First-principles data

* In5Ba (space group Cmmm): r²SCAN electron occupation of the 5p subshell per barium atom 5.9, barium 5p band centre (filled states only, Fermi level at zero) -13.67 eV, electron occupation of the 5s subshell per indium atom 1.4, indium 5s band centre (filled states only, Fermi level at zero) -4.67 eV, electron occupation of the 5p subshell per indium atom 1.9, indium 5p band centre (filled states only, Fermi level at zero) -2.73 eV
* MnAgSe2 (space group P-3m1): r²SCAN electron occupation of the 4d subshell per silver atom 9.8, silver 4d band centre (filled states only, Fermi level at zero) -3.96 eV, electron occupation of the 3d subshell per manganese atom 5.3, manganese 3d band centre (filled states only, Fermi level at zero) -3.45 eV, electron occupation of the 4p subshell per selenium atom 4.8, selenium 4p band centre (filled states only, Fermi level at zero) -3.27 eV
* AgMg5 (space group Cm): r²SCAN electron occupation of the 4d subshell per silver atom 9.9, silver 4d band centre (filled states only, Fermi level at zero) -5.31 eV
* SnBaSiS4 (space group P21/m): r²SCAN+rVV10 electron occupation of the 3p subshell per sulfur atom 4.8, S 3p-band center vs. VBM (occupied states) -2.49 eV